{"formula": "AlCuGeSe4", "sg": "I-4", "xc": "r2SCAN meta-GGA", "rms displacement of Se along c at 298 K [angstrom]": 0.101, "Se RMS displacement ⊥ c at 298 K [angstrom]": 0.101}
{"formula": "BaAu2SnSe4", "sg": "I222", "xc": "r2SCAN+rVV10", "G [GPa]": 10.9, "Young's modulus E [GPa]": 29.4, "Poisson's ratio": 0.35, "D_calc [g/cm3]": 6.96, "K [GPa]": 31.1, "universal anisotropy": 1.5}
{"formula": "MnMgTeO6", "sg": "P-31c", "xc": "r2SCAN+U", "energy above the convex hull [meV per atom]": 0.0, "D_calc [g/cm3]": 5.19, "E_form (SOC) [eV atom⁻¹]": -1.871}
{"formula": "W7Co6", "sg": "R-3m", "xc": "r2SCAN meta-GGA", "bare intraband plasma frequency ħω_p [eV]": 2.54, "smallest eigenvalue of the unscreened plasma frequency tensor [eV]": 2.09, "lowest plasmon frequency [eV]": 22.90, "−Re(ε)/Im(ε) at a wavelength of 633 nm": 0.02, "solar absorptance αs (opaque) [%]": 36, "luminous transmittance T_lum for a 10 nm thin film [%]": 15}
{"formula": "β-Bi2Pd", "xc": "r2SCAN meta-GGA", "G [GPa]": 13, "Young's modulus E [GPa]": 37}
{"formula": "(101)-oriented intermetallic Ca5RhPd4 surface", "sg": "P4/mmm", "case": "10.3 Å film", "xc": "DFT (PBEsol)", "density of states within about 0.2 eV of the Fermi energy [states/eV per atom]": 0.424}
{"formula": "GaInCu2MgS5", "sg": "Cm", "xc": "MS-PBEl", "remark": "doubtful: it includes the strain energy of another functional's geometry", "mixing energy relative to MgCu2In2S5 and MgCu2Ga2S5 in the Cm structure [meV per atom]": 3.990}
{"formula": "K2PdCl4", "sg": "P4/mmm", "xc": "r2SCAN+rVV10", "max. phonon frequency [cm-1]": 338, "zone-center wavenumber νLO of the highest longitudinal mode [cm-1]": 338, "DOS-weighted average phonon frequency ωav [cm-1]": 154, "Debye temperature θD from the average phonon frequency [K]": 295, "width of the widest forbidden frequency range between phonon bands [cm-1]": 57, "zero-point energy [meV per atom]": 28.6}
{"formula": "Mn2CrSbN", "sg": "P4/mmm", "xc": "r2SCAN meta-GGA", "interband part of Im ε(ω) at a photon energy of 3 eV": 12, "interband part of Im ε(ω) at a photon energy of 5 eV": 6.9}
{"formula": "NbSe2 (niobium selenide)", "sg": "R-3m", "xc": "r2SCAN+rVV10", "niobium 4d density of states at the Fermi energy per eV per niobium atom": 1.36, "selenium 4p density of states at the Fermi energy per eV per selenium atom": 0.25}
{"formula": "FePSe", "sg": "Pmn21", "xc": "HSE06 hybrid DFT", "theoretical Eg [eV]": 0.00}
{"formula": "LiInNb3Cl9 (lithium indium niobium chloride)", "sg": "P-1", "xc": "r2SCAN meta-GGA", "effective electron mass at 19° to the a* axis [mₑ]": 7.9, "electron effective mass along a direction 10° from [011] [mₑ]": 14, "electron effective mass along a direction 22° from [01−1] [mₑ]": 24}
{"formula": "SnCr2TeO8", "sg": "Cmmm", "case": "at 300 K", "xc": "r2SCAN+U", "a-axis lattice thermal conductivity of a single 100 nm grain [W m⁻¹ K⁻¹]": 16, "intragranular κ_lat along the b axis (grain size 100 nm) [W m⁻¹ K⁻¹]": 13, "c-axis κph within one 100 nm crystallite [W m⁻¹ K⁻¹]": 24}
{"formula": "Y6ZnIn2", "sg": "P-62m", "xc": "r2SCAN meta-GGA", "yttrium 4d density of states at the Fermi energy per eV per yttrium atom": 0.69, "zinc 3d density of states at the Fermi energy per eV per zinc atom": 0.012, "indium 5s density of states at the Fermi energy per eV per indium atom": 0.015, "indium 5p density of states at the Fermi energy per eV per indium atom": 0.29}
{"formula": "Cu5O12As2", "sg": "P-1", "xc": "r2SCAN meta-GGA", "electron effective mass along a direction 21° from [111] [mₑ]": 2.1, "electron effective mass along a direction 7° from [1−1−1] [mₑ]": 3.7, "electron effective mass along a direction 11° from [01−1] [mₑ]": 6.7}
{"formula": "Co2PtSn4", "sg": "R-3m", "xc": "r2SCAN meta-GGA", "remark": "metallic, and in good metals electrons carry most of the heat", "bulk modulus divided by modulus of rigidity": 1.98, "vl [km s⁻¹]": 4.20, "transverse speed of sound [km s⁻¹]": 2.31, "average acoustic velocity [km s⁻¹]": 2.57, "Debye temperature TD [K]": 288, "lower limit of lattice thermal conductivity [W m⁻¹ K⁻¹]": 0.69}